DFT results

We ran r2SCAN on BaPt3AuGa (space group P-6m2, no. 187) and found that its optical dielectric constant (real part, 633 nm) is -4.5 and its imaginary dielectric function ε2(633 nm) is 19.
When Sr3Pd2As4 (space group C2/m, no. 12) is calculated with r2SCAN, the optical dielectric constant (real part, 633 nm) is 10 and the imaginary dielectric function ε2(633 nm) is 14.
We ran r2SCAN on LaMgPd4Sb2 (space group R-3m) and found that its optical dielectric constant (real part, 633 nm) is -3.0 and its imaginary dielectric function ε2(633 nm) is 12.
We ran r2SCAN on CrIr5 (space group Cmmm, no. 65) and found that its optical dielectric constant (real part, 633 nm) is -11 and its imaginary dielectric function ε2(633 nm) is 42.
When Pd9InGa2 (space group P4/mmm, no. 123) is calculated with r2SCAN, the optical dielectric constant (real part, 633 nm) is -6.4 and the imaginary dielectric function ε2(633 nm) is 36.
When alpha-ZrSi (space group Pnma, no. 62) is calculated with r2SCAN, the optical dielectric constant (real part, 633 nm) is 0.90 and the imaginary dielectric function ε2(633 nm) is 19.
When Sc3RuGa3Si2 (space group P-62m) is calculated with r2SCAN, the optical dielectric constant (real part, 633 nm) is 9.6 and the imaginary dielectric function ε2(633 nm) is 19.
We ran r2SCAN on ScPtZn11 (space group C2/m, no. 12) and found that its optical dielectric constant (real part, 633 nm) is -7.1 and its imaginary dielectric function ε2(633 nm) is 19.
We ran r2SCAN on Pd6Al5 (space group Immm, no. 71) and found that its optical dielectric constant (real part, 633 nm) is -10 and its imaginary dielectric function ε2(633 nm) is 7.8.
When YScIrPd (space group F-43m, no. 216) is calculated with r2SCAN, the optical dielectric constant (real part, 633 nm) is -8.5 and the imaginary dielectric function ε2(633 nm) is 14.
We ran r2SCAN on PdAuGa2 (space group P21/m) and found that its optical dielectric constant (real part, 633 nm) is -12 and its imaginary dielectric function ε2(633 nm) is 29.
We ran r2SCAN on Nb4GaSb2 (space group I4/mcm, no. 140) and found that its optical dielectric constant (real part, 633 nm) is 5.9 and its imaginary dielectric function ε2(633 nm) is 24.
We ran r2SCAN on ScAu5 (space group Cmmm, no. 65) and found that its optical dielectric constant (real part, 633 nm) is -5.4 and its imaginary dielectric function ε2(633 nm) is 12.
We ran r2SCAN on 4H-Au (space group P63/mmc) and found that its optical dielectric constant (real part, 633 nm) is -9.8 and its imaginary dielectric function ε2(633 nm) is 2.9.
When LaPdGa3 (space group I-4m2) is calculated with r2SCAN, the optical dielectric constant (real part, 633 nm) is 0.38 and the imaginary dielectric function ε2(633 nm) is 18.
When SrLaPdAu (space group Amm2) is calculated with r2SCAN, the optical dielectric constant (real part, 633 nm) is 0.37 and the imaginary dielectric function ε2(633 nm) is 12.
We ran r2SCAN on Mg2Ga4Al (space group I4/mmm, no. 139) and found that its optical dielectric constant (real part, 633 nm) is 0.15 and its imaginary dielectric function ε2(633 nm) is 51.
When MgZn6Ga2 (space group Immm) is calculated with r2SCAN, the optical dielectric constant (real part, 633 nm) is -41 and the imaginary dielectric function ε2(633 nm) is 25.
When Sr2LaCu9 (space group R-3m, no. 166) is calculated with r2SCAN, the optical dielectric constant (real part, 633 nm) is -7.7 and the imaginary dielectric function ε2(633 nm) is 13.
When YNi4Sb2 (space group P4_2/mnm, no. 136) is calculated with r2SCAN, the optical dielectric constant (real part, 633 nm) is -1.2 and the imaginary dielectric function ε2(633 nm) is 16.
We ran r2SCAN on Y2Pd3PtIn2 (space group P3m1, no. 156) and found that its optical dielectric constant (real part, 633 nm) is -4.3 and its imaginary dielectric function ε2(633 nm) is 7.9.
We ran r2SCAN on CaPdAs (space group Pnma, no. 62) and found that its optical dielectric constant (real part, 633 nm) is 3.4 and its imaginary dielectric function ε2(633 nm) is 3.3.
We ran r2SCAN on LiSr2Pd4As3 (space group P-4m2) and found that its optical dielectric constant (real part, 633 nm) is -3.1 and its imaginary dielectric function ε2(633 nm) is 10.
We ran r2SCAN on Ag2Zn5 (space group R-3m, no. 166) and found that its optical dielectric constant (real part, 633 nm) is -20 and its imaginary dielectric function ε2(633 nm) is 23.